* NiGe (P6<sub>3</sub>/mmc): r²SCAN magnetic moment per formula unit 0.00 μB